Calculated properties

r2SCAN+rVV10 run on CuCr2Te4 (Fd-3m) finished: hull distance = 0.0 meV/atom, atomisation energy per atom = 3.48 eV atom⁻¹, total DOS at the Fermi energy = 0.33 per eV per atom, γ_band = 5.46 mJ/(mol K²), theoretical density = 6.51 g/cm^3, E_form (SOC) = -0.390 eV atom⁻¹ [experiment: density = 6.67 g/cm³ (spinel)]
r²SCAN run on Y3Ni2Rh2Si4 (Immm) finished: hull distance = 0.0 meV/atom, atomisation energy per atom = 5.68 eV atom⁻¹, total DOS at the Fermi energy = 0.42 per eV per atom, γ_band = 11.0 mJ/(mol K²), theoretical density = 6.16 g/cm^3
r²SCAN run on CaSc3Fe (Pm-3m) finished: hull distance = 179 meV/atom, atomisation energy per atom = 3.64 eV atom⁻¹, total DOS at the Fermi energy = 0.74 per eV per atom, γ_band = 8.70 mJ/(mol K²), theoretical density = 3.06 g/cm^3
PET-OMAD-S (machine-learned potential) run on NbVMo2 (P4/mmm) finished: S(298.15 K) = 115.32 J/(mol K)
r²SCAN run on Y2Rh5Zn2Sb (P4/mbm) finished: hull distance = 20 meV/atom, atomisation energy per atom = 4.82 eV atom⁻¹, total DOS at the Fermi energy = 0.43 per eV per atom, γ_band = 10.1 mJ/(mol K²), theoretical density = 9.34 g/cm^3, E_form (SOC) = -0.718 eV atom⁻¹
r²SCAN run on LiHg2(NO3)2 (C2/m) finished: hull distance = 99 meV/atom, atomisation energy per atom = 3.21 eV atom⁻¹, total DOS at the Fermi energy = 0.04 per eV per atom, γ_band = 1.1 mJ/(mol K²), theoretical density = 5.75 g/cm^3, E_form (SOC) = -0.559 eV atom⁻¹
r²SCAN run on Y2RuIr3Si4 (P-4m2) finished: hull distance = 47 meV/atom, atomisation energy per atom = 6.55 eV atom⁻¹, total DOS at the Fermi energy = 0.43 per eV per atom, γ_band = 10.1 mJ/(mol K²), theoretical density = 9.69 g/cm^3, E_form (SOC) = -1.090 eV atom⁻¹
r²SCAN run on TaRu6Ga5 (Cmmm) finished: hull distance = 0.0 meV/atom, atomisation energy per atom = 5.45 eV atom⁻¹, total DOS at the Fermi energy = 0.66 per eV per atom, γ_band = 18.6 mJ/(mol K²), theoretical density = 11.37 g/cm^3, E_form (SOC) = -0.455 eV atom⁻¹
r2SCAN, harmonic, at constant volume run on B2 YRh finished: lattice specific heat at 298 K in the harmonic approximation (r2SCAN) = 48.2 J/(mol K)
PBEsol+DMFT run on Ni2CuAl (P4/mmm) finished: Sommerfeld coefficient = 2.364 mJ/(mol K²)
r2SCAN+rVV10 run on Sr2SbH (P4/nmm) finished: isochoric heat capacity CV at T = 50 K = 38.8 J/(mol K), isochoric heat capacity CV at T = 100 K = 62.0 J/(mol K), isochoric heat capacity CV at T = 200 K = 73.6 J/(mol K), isochoric heat capacity CV at T = 298 K = 80.4 J/(mol K), isochoric heat capacity CV at T = 600 K = 92.4 J/(mol K), isochoric heat capacity CV at T = 1000 K = 96.8 J/(mol K)
PBEsol+DMFT run on TaCo2As2 (P-3m1) finished: Sommerfeld coefficient = 9.415 mJ/(mol K²)
a learned potential, harmonic, on a structure that the potential relaxed and DFT didn't run on Si2OS3 (P-4n2) finished: first phononic band gap edge ratio from a machine-learned interatomic potential (upper/lower, 1 when there is no gap) = 1.15, vibrational zero-point energy calculated with a machine learning force field = 69.9 meV/atom, S_vib (298 K, MLIP) = 124.8 J/(mol K)
r2SCAN, harmonic run on Y6UO12 (R-3) finished: phonon entropy at 298 K calculated with r2SCAN = 391 J/(mol K), highest zone-centre mode frequency from r²SCAN, neglecting LO–TO splitting = 729 cm⁻¹, wavenumber of the largest imaginary mode at the r²SCAN level (written as negative, 0 if absent) = 0 cm⁻¹, lowest Γ-point optical phonon frequency (r2SCAN, negative if imaginary) = 115 cm⁻¹, mode-averaged phonon frequency ω_avg from the r2SCAN meta-GGA = 322 cm⁻¹, r2SCAN ZPE = 59.8 meV/atom
PBEsol+DMFT run on Ti6O (P-31m) finished: Sommerfeld coefficient = 13.531 mJ/(mol K²)
GGA-PBEsol run on Zr2Si (I4/mcm) finished: S(298.15 K) = 83.10 J/(mol K)
r2SCAN+rVV10 run on BiInS2 (R3m) finished: isochoric heat capacity CV at T = 50 K = 46.8 J/(mol K), isochoric heat capacity CV at T = 100 K = 75.2 J/(mol K), isochoric heat capacity CV at T = 200 K = 92.0 J/(mol K), isochoric heat capacity CV at T = 298 K = 96.0 J/(mol K), isochoric heat capacity CV at T = 600 K = 98.8 J/(mol K), isochoric heat capacity CV at T = 1000 K = 99.6 J/(mol K)
r²SCAN run on Zr2RuPdBi2 (I-42d) finished: isochoric heat capacity CV at T = 50 K = 51.0 J/(mol K), isochoric heat capacity CV at T = 100 K = 105.6 J/(mol K), isochoric heat capacity CV at T = 200 K = 136.2 J/(mol K), isochoric heat capacity CV at T = 298 K = 143.4 J/(mol K), isochoric heat capacity CV at T = 600 K = 148.2 J/(mol K), isochoric heat capacity CV at T = 1000 K = 148.8 J/(mol K)
r²SCAN run on LaY2Ge4 (Immm) finished: hull distance = 23 meV/atom, atomisation energy per atom = 4.83 eV atom⁻¹, total DOS at the Fermi energy = 0.39 per eV per atom, γ_band = 6.37 mJ/(mol K²), theoretical density = 6.22 g/cm^3
r²SCAN run on La2RhCu4Ga3 (P-4m2) finished: hull distance = 101 meV/atom, atomisation energy per atom = 4.16 eV atom⁻¹, total DOS at the Fermi energy = 0.59 per eV per atom, γ_band = 13.8 mJ/(mol K²), theoretical density = 7.77 g/cm^3
r2SCAN+rVV10 run on Ir2Se2BrCl (Pmm2) finished: hull distance = 54 meV/atom, atomisation energy per atom = 4.32 eV atom⁻¹, total DOS at the Fermi energy = 0.02 per eV per atom, γ_band = 0.30 mJ/(mol K²), theoretical density = 8.22 g/cm^3, E_form (SOC) = -0.417 eV atom⁻¹
r²SCAN run on Mg3NiRh2Zn3 (P-62m) finished: hull distance = 92 meV/atom, atomisation energy per atom = 3.09 eV atom⁻¹, total DOS at the Fermi energy = 0.35 per eV per atom, γ_band = 7.38 mJ/(mol K²), theoretical density = 6.65 g/cm^3
r2SCAN+rVV10 run on LaAs2 (P21/c) finished: phonon entropy Sph(50 K) = 12.9 J/(mol K), phonon entropy Sph(100 K) = 41.7 J/(mol K), phonon entropy Sph(200 K) = 84.6 J/(mol K), phonon entropy Sph(298 K) = 112.8 J/(mol K), phonon entropy Sph(600 K) = 164.1 J/(mol K), phonon entropy Sph(1000 K) = 201.9 J/(mol K)
PET-OMAD-S (machine-learned potential) run on ScSe (P-6m2) finished: lowest zone-center optical phonon frequency (negative if imaginary) = 236.8 cm⁻¹, average linear thermal expansion coefficient at 300 K = 12.04 ppm/K, α⊥c(300 K) = 12.98 ppm/K, linear thermal expansivity along c at 300 K = 10.16 ppm/K, Grüneisen coefficient at a temperature of 300 K = 1.516, Cp at 300 K = 47.50 J/(mol K)